According to r2SCAN+rVV10, rhombohedral ordered KCd₀.₅Zn₀.₅Cl₃ [R3̄] has a m* of holes parallel to the (001) plane of 1.4 m₀ and a c-axis hole mass m_h,c of 0.87 m₀.

At the r2SCAN level, cubic cobalt sulfarsenide (CoAsS) [P2₁3] shows an optical dielectric constant of 18.8, an ionic dielectric constant of 4.11, an optical refractive index of 4.34, a birefringence Δn of 0.000, a below-gap reflectance of 0.391 and an α_e of 8.78 Å³ per formula unit.

At the r2SCAN level, rhombohedral GdO₂Rb [R3̄m] (temperature: 300 K) shows a phonon frequency at 50% of cumulative κ_lat (grain size 100 nm) of 90 cm-1 and a phonon frequency at 90% of cumulative κ_lat (grain size 100 nm) of 176 cm-1.

At the PBEsol+DMFT level, TiAgCo2 [P4/mmm] shows a largest long-lived d-shell local moment in the paramagnetic state of 0.418 Bohr magnetons, a largest unscreened (instantaneous) d-shell local moment of 1.632 Bohr magnetons and a m*/m_band of 1.806.

According to r2SCAN, orthorhombic Mg₃Ni₄P₄ [Immm] has an electric field gradient (EFG) V_zz at nickel nuclei of 3.40 ×10²¹ V/m², a η of the EFG at Ni of 0.70, a magnitude of the Ni quadrupole coupling constant of 13.3 MHz and a frequency of the uppermost Ni NQR line of 7.19 MHz.

According to ensemble Monte Carlo (on r2SCAN's valleys corrected by HSE06, with an input set by hand), trigonal As₂SrZn₂ [P3̄m1] (bands: hse06, direction: fastest, kelvin: 300, field: 100, length: 50, height: 0.375) (remark: with an input chosen by hand, with couplings borrowed from higher states) has a Monte Carlo electron mobility along the field of 750 cm2/V·s.

According to r2SCAN, tetragonal Ca₂LaSc [P4mm] has a volume per atom of 37 Å³ per atom.

At the r2SCAN level, cubic Cr₄FeNiS₈ [F4̄3m] shows a lightness in the CIE L*a*b* color space of 62, an a* coordinate in CIELAB color space of 3, a color parameter b* of 0.00 and a CIELAB chroma C* of 3.

According to PET-OMat-S (machine-learned potential), Au4Pb [I4/mmm] has a bulk elastic modulus of 60 GPa.

At the r2SCAN level, trigonal O₅TiZn₃ [P3̄c1] shows a ΔH_f of -2.1 eV per atom.

According to r2SCAN, tetragonal Ga₂Pd₉Ta [P4/mmm] has a G-modulus of 67.9 GPa, a Young's modulus E of 182 GPa, a Poisson's ratio (μ) of 0.34, a mass density of 11.9 g/cm^3, a bulk modulus of 185 GPa and a universal anisotropy factor A_U of 0.78.

At the r2SCAN level, hexagonal Ca₃H₇Re [P6₃/mmc] shows an electron DOS mass m_de of 2.3 m₀, an effective density of states in the conduction band at 300 K of 8.6e+19 per cm³, an energy separation between the two lowest conduction bands of 0.44 eV, a hole mass of 3.2 m₀, a m_h* (DOS) of 12 m₀ and a valence-band effective DOS at 300 K of 1e+21 per cm³.

According to r2SCAN+rVV10, monoclinic ordered Rb₀.₅K₁.₅AuAs [Pm] (temperature: 300 K) has a lattice heat conductivity of 0.92 W/(m·K), an isotopically pure κ_ph of 0.92 W/(m·K), a lattice thermal conductivity including grain-boundary scattering (100 nm grains) of 0.74 W/(m·K), a thermal diffusivity of the lattice of 0.67 mm²/s, a constant-volume heat capacity of 1.37 MJ/(m³ K) and a heat-capacity-weighted mean anharmonic linewidth relative to frequency (%) of 4.0.

According to HSE06, the complex formed by Mg incorporated on the B sublattice and a B-on-N antisite in hexagonal boron nitride has a binding energy for Fermi energy at mid-gap (positive means attraction) of 2.42 eV and a binding energy for neutral defects (positive means attraction) of 3.34 eV.

According to r2SCAN, orthorhombic AlHfV [Imma] has an avg. spin mag. moment per V integration sphere of 1.73 Bohr magnetons.

At the r2SCAN+rVV10 level, a Tl(0001) coating on MnP-type NiGe(111) shows an interfacial work of separation of 1.17 J m⁻², an effective work of adhesion min(W_sep, 2γ_metal) of 0.94 J m⁻², an equilibrium contact angle of 0 ° and a metal–substrate distance of 1.94 angstrom.